DFT results

[r²SCAN] V2CrGe6 [C222]: energy above the ground-state hull = 120 meV per atom, cohesive energy per atom = 4.04 eV/atom, N(E_F) = 0.23 per eV per atom, γ_bare = 4.86 mJ/(mol K²), theoretical density = 7.49 g/cm^3
[r²SCAN] Ir3La8 [R-3]: energy above the ground-state hull = 65 meV per atom, cohesive energy per atom = 5.32 eV/atom, N(E_F) = 1.06 per eV per atom, γ_bare = 27.4 mJ/(mol K²), theoretical density = 7.68 g/cm^3, formation energy per atom including spin-orbit coupling = -0.500 eV/atom
[r²SCAN] AgRh3Sr2Sb4 [P-4m2]: energy above the ground-state hull = 68 meV per atom, cohesive energy per atom = 3.99 eV/atom, N(E_F) = 0.50 per eV per atom, γ_bare = 11.7 mJ/(mol K²), theoretical density = 7.81 g/cm^3, formation energy per atom including spin-orbit coupling = -0.689 eV/atom
[r²SCAN] Zn2Ni2Sc [C2/m]: energy above the ground-state hull = 60 meV per atom, cohesive energy per atom = 3.60 eV/atom, N(E_F) = 0.52 per eV per atom, γ_bare = 6.15 mJ/(mol K²), theoretical density = 7.13 g/cm^3
[r²SCAN] Fe3Y4C5 [C2/m]: energy above the ground-state hull = 95 meV per atom, cohesive energy per atom = 5.98 eV/atom, N(E_F) = 0.34 per eV per atom, γ_bare = 9.7 mJ/(mol K²), theoretical density = 5.31 g/cm^3
[r²SCAN] Bi2Au3Pd4 [C2/m]: energy above the ground-state hull = 59 meV per atom, cohesive energy per atom = 3.61 eV/atom, N(E_F) = 0.40 per eV per atom, γ_bare = 8.46 mJ/(mol K²), theoretical density = 14.52 g/cm^3, formation energy per atom including spin-orbit coupling = -0.083 eV/atom
[r2SCAN+U+rVV10] CrS2O8Br [C2/m]: energy above the ground-state hull = 124 meV per atom, N(E_F) = 0.26 per eV per atom, γ_bare = 7.4 mJ/(mol K²), theoretical density = 3.25 g/cm^3
[r²SCAN] AlGaFe6 [Cmmm]: energy above the ground-state hull = 7 meV per atom, cohesive energy per atom = 4.45 eV/atom, N(E_F) = 0.40 per eV per atom, γ_bare = 7.52 mJ/(mol K²), theoretical density = 7.42 g/cm^3
[r²SCAN] InAgCuMg [F-43m]: energy above the ground-state hull = 52 meV per atom, cohesive energy per atom = 2.82 eV/atom, N(E_F) = 0.20 per eV per atom, γ_bare = 1.84 mJ/(mol K²), theoretical density = 7.48 g/cm^3
[r²SCAN] Ni2Sr3Si3 [Cmcm]: energy above the ground-state hull = 129 meV per atom, cohesive energy per atom = 4.01 eV/atom, N(E_F) = 0.59 per eV per atom, γ_bare = 11.20 mJ/(mol K²), theoretical density = 4.37 g/cm^3
[r²SCAN] DyAgSb2 [P4/nmm] (remark: 4f levels left out): energy above the ground-state hull = 0.0 meV per atom, N(E_F) = 0.28 per eV per atom, γ_bare = 2.68 mJ/(mol K²), theoretical density = 8.74 g/cm^3, formation energy per atom including spin-orbit coupling = -0.704 eV/atom
[r²SCAN] ZnIrTi6 [Amm2]: energy above the ground-state hull = 52 meV per atom, cohesive energy per atom = 4.91 eV/atom, N(E_F) = 0.78 per eV per atom, γ_bare = 14.64 mJ/(mol K²), theoretical density = 7.02 g/cm^3, formation energy per atom including spin-orbit coupling = -0.326 eV/atom
[r²SCAN] Ru4VNb5 [P4/mmm]: energy above the ground-state hull = 71 meV per atom, cohesive energy per atom = 6.43 eV/atom, N(E_F) = 0.96 per eV per atom, γ_bare = 22.7 mJ/(mol K²), theoretical density = 9.70 g/cm^3
[r2SCAN+rVV10] MnTeSe4 [P2/m]: energy above the ground-state hull = 48 meV per atom, cohesive energy per atom = 3.10 eV/atom, N(E_F) = 0.26 per eV per atom, γ_bare = 3.66 mJ/(mol K²), theoretical density = 5.74 g/cm^3, formation energy per atom including spin-orbit coupling = -0.295 eV/atom
[r²SCAN] PdIrCa2P2 [Pmc21]: energy above the ground-state hull = 58 meV per atom, cohesive energy per atom = 4.77 eV/atom, N(E_F) = 0.62 per eV per atom, γ_bare = 8.76 mJ/(mol K²), theoretical density = 6.22 g/cm^3, formation energy per atom including spin-orbit coupling = -1.069 eV/atom
[r²SCAN] ZnRhHfMg [F-43m]: energy above the ground-state hull = 81 meV per atom, cohesive energy per atom = 4.23 eV/atom, N(E_F) = 0.54 per eV per atom, γ_bare = 5.04 mJ/(mol K²), theoretical density = 9.33 g/cm^3, formation energy per atom including spin-orbit coupling = -0.480 eV/atom
[r²SCAN] RhMg8Ge2 [C2/m]: energy above the ground-state hull = 84 meV per atom, cohesive energy per atom = 2.69 eV/atom, N(E_F) = 0.21 per eV per atom, γ_bare = 5.5 mJ/(mol K²), theoretical density = 3.45 g/cm^3
[r²SCAN] LaY2AlN [P4/mmm]: energy above the ground-state hull = 65 meV per atom, cohesive energy per atom = 5.06 eV/atom, N(E_F) = 0.41 per eV per atom, γ_bare = 4.85 mJ/(mol K²), theoretical density = 5.08 g/cm^3
[r²SCAN] RhCo2V [P4/mmm]: energy above the ground-state hull = 43 meV per atom, cohesive energy per atom = 5.07 eV/atom, N(E_F) = 0.58 per eV per atom, γ_bare = 5.48 mJ/(mol K²), theoretical density = 9.36 g/cm^3
[r²SCAN] Al3Ga2Ba4 [C2/m]: energy above the ground-state hull = 93 meV per atom, cohesive energy per atom = 3.04 eV/atom, N(E_F) = 0.73 per eV per atom, γ_bare = 15.48 mJ/(mol K²), theoretical density = 4.36 g/cm^3
[r²SCAN] CuCo2FeN [P4/mmm]: energy above the ground-state hull = 108 meV per atom, cohesive energy per atom = 4.54 eV/atom, N(E_F) = 0.58 per eV per atom, γ_bare = 6.85 mJ/(mol K²), theoretical density = 7.97 g/cm^3
[r²SCAN] In2Pt4Ba3 [C2/m]: energy above the ground-state hull = 55 meV per atom, cohesive energy per atom = 4.54 eV/atom, N(E_F) = 0.34 per eV per atom, γ_bare = 7.20 mJ/(mol K²), theoretical density = 9.82 g/cm^3, formation energy per atom including spin-orbit coupling = -0.757 eV/atom
[r²SCAN] PdSnGe [F-43m]: energy above the ground-state hull = 124 meV per atom, cohesive energy per atom = 3.96 eV/atom, N(E_F) = 0.34 per eV per atom, γ_bare = 2.43 mJ/(mol K²), theoretical density = 8.06 g/cm^3, formation energy per atom including spin-orbit coupling = -0.208 eV/atom
[r²SCAN] Al2Ga2Mg [C2/c]: energy above the ground-state hull = 123 meV per atom, cohesive energy per atom = 2.88 eV/atom, N(E_F) = 0.35 per eV per atom, γ_bare = 4.20 mJ/(mol K²), theoretical density = 4.07 g/cm^3